First-principles data

| Formula | Symmetry | System | Method | Remark | Result |
|---|---|---|---|---|---|
| InVP₂O₈ | C2/m, No. 12 | - | r2SCAN+U | - | elastic constant (C11) 150 GPa; elastic constant (C12) 78.6 GPa; elastic constant (C13) 51.5 GPa; elastic constant (C22) 291 GPa; elastic constant (C23) 94.7 GPa; elastic constant (C33) 168 GPa |
| ScYRb₂S₄ | P-3m1, No. 164 | - | BEEF-vdW | - | calculated smallest direct gap 2.559 eV |
| Ba₂ZnB₂O₆ | C2/m, No. 12 | - | r2SCAN | has imaginary modes | most imaginary phonon frequency -25 cm-1; highest phonon frequency 1329 cm-1; highest longitudinal phonon frequency at gamma 1329 cm-1 |
| La₂NF₂ | P-3m1, No. 164 | - | r2SCAN+rVV10 | - | elastic constant (C11) 172 GPa; elastic constant (C12) 92.9 GPa; elastic constant (C13) 75.6 GPa; elastic constant (C33) 171 GPa; elastic constant (C44) 58.3 GPa; elastic constant (C14) -3.3 GPa |
| C₈H₁₄Br₂N₂O₂ | P2₁/c, No. 14 | - | r2SCAN+rVV10 | - | mean Bader charge (C) 0.47 e; mean Bader charge (H) 0.13 e; mean Bader charge (O) -1.27 e; mean Bader charge (N) -1.32 e; mean Bader charge (Br) -0.15 e |
| LiTaO₃ (11-20) on monoclinic ZrO₂ (110) | - | - | r2SCAN+rVV10 with HSE06 band edges | - | valence offset (film less substrate) -0.484 eV; conduction offset (film less substrate) -0.442 eV |
| 2H-TaS2 | P63/mmc | - | r2SCAN+rVV10 | - | exfoliation energy 22.54 meV/Å²; exfoliation energy without the dispersion term 4.3 meV/Å² |
| SnSbSe₂ | P2₁/m, No. 11 | - | r2SCAN+rVV10 | - | elastic constant (C11) 39.4 GPa; elastic constant (C12) 24.4 GPa; elastic constant (C13) 16.8 GPa; elastic constant (C22) 55.1 GPa; elastic constant (C23) 15.3 GPa; elastic constant (C33) 45.9 GPa |
| RuCu₃O₄ | C2/m, No. 12 | - | r2SCANh | - | calculated least direct gap 1.16 eV; density 6.27 g/cm³ |
| Li₂Si₃O₇ | Pbcm, No. 57 | +1.6% uniaxial strain along [100] | r2SCAN | doubtful | hole mass (harmonic mean over directions) 4.401 m_e |
| ordered Ru₅Si₀.₅Ge₀.₅ | C2/m, No. 12 | - | LAK | doubtful: it includes the strain energy of another functional's geometry | energy of mixing from Ru5Si and Ru5Ge in the Cmmm structure 2.137 meV/atom |
| C₁₂H₁₂Br₂Cl₂AgN₂ | P-1, No. 2 | - | rVV10 | - | density of states within about 0.4 eV of the Fermi level 0.092 states/eV per atom |
| InGaZnO4 | P2/m | F on O's site next to interstitial F, an ordered alloy | HSE06 | F_i(+1) can rearrange into a lower defect; F_i can rearrange into a lower defect | binding energy (positive if they attract) (F_O(+1) + F_i(+1) → F_O–F_i(+2)) 0.12 eV |
| HgNa₂O₂ | I4/mmm, No. 139 | C replacing O (C_O) | r2SCAN with HSE06 band edges | - | transition level above valence band (+2/+1) 0.28 eV; transition level below conduction band (+2/+1) 2.68 eV; transition level above valence band (+1/0) 1.37 eV; transition level below conduction band (+1/0) 1.59 eV |
| Mn₃Ta₂Hf | P4/mmm, No. 123 | - | r2SCAN | - | net magnetic moment 0.08 μB/atom |
| MgZrIrCo | F-43m | -1.5% biaxial strain in the (110) plane | HSE06 | - | density of states within about 0.2 eV of the Fermi level 0.092 states/eV per atom; energy relative to the unstrained cell 7.972 meV/atom; mean in-plane stress, positive in tension -5.671 GPa |
| Co₂YB₂ | I4/mmm, No. 139 | - | r2SCAN | - | states at the Fermi level 0.30 per eV per atom |
| ilmenite-type ZnSiO₃ | R-3, No. 148 | - | HSE06 | - | calculated band gap 5.94 eV |
| PuRbF₅ | P-1, No. 2 | - | r2SCAN+U | - | energy above hull 16 meV/atom; density 6.01 g/cm³ |
| CsUAs₂O₈ | P-3m1, No. 164 | - | r2SCAN+U shifted to the HSE06 gap | - | onset of direct absorption at 1 per μm 4.52 eV; calculated onset above band gap 0.59 eV; onset of direct absorption at 10 per μm 4.82 eV; direct absorption at 589 nm 0.00 per μm; efficiency of an ideal solar cell 0.5 μm thick by direct absorption 0.0 % |
| 2H-copper aluminum oxide | No. 194 | samarium-for-copper substitution, at the defect's most favorable μ limit | r2SCAN with HSE06 band edges | - | formation energy with Fermi level in mid gap 5.77 eV |
| BaPdPtSn | R3m | - | r2SCAN | - | electrons per atom (filled shells, Ba 5p) 6.0; band centre from the Fermi level (filled shells, Ba 5p) -13.77 eV; electrons per atom (filled shells, Pd 4d) 9.5; band centre from the Fermi level (filled shells, Pd 4d) -2.96 eV; electrons per atom (filled shells, Pt 5d) 9.2; band centre from the Fermi level (filled shells, Pt 5d) -3.10 eV |
| double perovskite SnMgLa₂O₆ | - | - | HSE06 | - | calculated least direct gap 6.02 eV; calculated band gap with spin-orbit coupling 5.78 eV; calculated least direct gap with spin-orbit coupling 5.99 eV |
| In₂La₂BaO₇ | P4₂/mnm, No. 136 | missing In atom (v_In) | r2SCAN with HSE06 band edges | - | unpaired electrons (charge +3) 0.00; unpaired electrons (charge +2) 1; unpaired electrons (charge +1) 0.00; unpaired electrons (charge 0) 1; unpaired electrons (charge -2) 1; unpaired electrons (charge -3) 0.00 |